Simulation summary

According to r2SCAN meta-GGA, Co1 Ni1 V6 [Pm-3] has a cell volume of 98.88 Å³ and a number of atoms in the cell of 8.

At the DFT (PBEsol) level, NiRhF6 [R-3] shows a cell volume (hexagonal axes) of 281.3 Å³ and a number of atoms in the cell of 24.

According to r2SCAN+rVV10, Ag1 Cl6 Co1 Rb2 [Fm-3m] has a cell volume V of 945.2 Å³ and a number of atoms in the cell of 40.

At the r2SCAN+rVV10 level, Ga3 Se1 Te2 [Cmcm] shows a unit cell volume (48 atoms) of 1369 Å³ and a volume per atom of 28.52 Å³.

According to r2SCAN meta-GGA, Co1 Li1 Si1 Ti1 [F-43m] has a unit-cell volume of 185.3 Å³ and a number of atoms in the cell of 16.

According to r2SCAN meta-GGA, Zn3P2S8 [P-4n2] has a volume of the conventional unit cell (Z = 2) of 557.7 Å³.

At the HSEsol level, Al2 Ni1 [Fm-3m] shows a unit-cell volume of 175.5 Å³, a number of formula units Z of 4 and a volume per atom of 14.63 Å³.

At the r2SCAN meta-GGA level, Au5Ga2Sn2 [P-1] shows a volume of the unit cell of 181.3 Å³ and a number of formula units Z of 1.

At the BLYP level, D8m pentavanadium trisilicide shows a volume of the conventional unit cell of 433.0 Å³ and a number of atoms in the cell of 32.

At the r2SCAN meta-GGA level, O8 Pr1 S2 Tl1 [R-3] shows a volume of the unit cell (hexagonal axes, 36 atoms) of 568.4 Å³ and a volume per atom of 15.79 Å³.

According to r2SCAN meta-GGA, Ga1 Hf1 Ni1 [P-62m] has a unit cell volume of 136.4 Å³ and a number of formula units Z of 3.

At the r2SCAN+rVV10 level, RaS·8H2O [P4] shows a volume of the unit cell (Z = 1) of 244.1 Å³ and a volume per atom of 9.390 Å³.

According to r2SCAN meta-GGA, Al1 Ca8 Mg2 [Imm2] has a unit-cell volume (22 atoms) of 784.7 Å³.

According to WC, Ir1 Nb2 Rh1 [P4/mmm] has a unit-cell volume of 62.16 Å³ and a number of formula units Z of 1.

According to HSE06 hybrid DFT, Ca2ZnAl [Cmcm] has a volume of the unit cell of 410.8 Å³ and a number of formula units Z of 4.

At the rVV10 level, molybdenum tetrabromide (MoBr4) [C2/m] shows a cell volume of 551.5 Å³ and a number of atoms in the cell of 20.

According to r2SCAN meta-GGA, B1 Be1 P1 V2 [P-6m2] has a unit cell volume (5 atoms) of 52.25 Å³.

At the MS-B86bl level, Ag3 Li1 S4 Ti1 [P-43m] shows a volume of the conventional unit cell (9 atoms) of 210.4 Å³ and a volume per atom of 23.38 Å³.

According to r2SCAN meta-GGA, Cu11 Ge1 S15 Zn3 [Cm] has a unit cell volume of 1073 Å³ and a number of formula units Z of 2.

According to WC, C2 Nb1 Ti1 [P4/mmm] has a volume of the unit cell (Z = 1) of 42.49 Å³.

According to DFT (PBEsol), Se3 Zr2 [R-3] has a volume of the unit cell (hexagonal axes, 30 atoms) of 676.7 Å³.

According to r2SCAN meta-GGA, In5 Mg1 O8 [F-43m] has a cell volume (56 atoms) of 760.5 Å³.

At the vdW-DF-cx level, Bi1 Sb4 Te2 [R-3m] shows a unit cell volume (hexagonal axes) of 656.5 Å³ and a number of formula units Z of 3.

At the DFT (PBEsol) level, CsS [P-62m] shows a unit cell volume (12 atoms) of 459.7 Å³.